We ran r2SCAN+U on Ba2MnHfO6 (barium manganese hafnium oxide) (space group Fm-3m, No. 225) (at 300 kelvin) and found that its frequency below which heat is carried (50%) is 66 cm-1 and its frequency below which heat is carried (90%) is 241 cm-1.